Computed values

Formula  Space group  Case  Theory  Result
monoclinic HfO2  P21/c  La on Hf's site next to interstitial Cu  HSE06 hybrid DFT  defect magnetic moment μ in the q = +2 state 0 μB; defect magnetic moment μ in the q = +1 state 1 μB; defect magnetic moment μ in the q = 0 state 0 μB; defect magnetic moment μ in the q = -2 state 0 μB
monoclinic ZrO2  P21/c  La on Zr's site next to N on O's site  HSE06 hybrid DFT  defect magnetic moment μ in the q = +3 state 1 μB; defect magnetic moment μ in the q = +1 state 1 μB; defect magnetic moment μ in the q = 0 state 0 μB; defect magnetic moment μ in the q = -2 state 0 μB